Computed values

(010)-oriented TiCoB3 surface in Cmcm
functional: r2SCAN
r2SCAN E_ads(H2O, molecular): -0.68 eV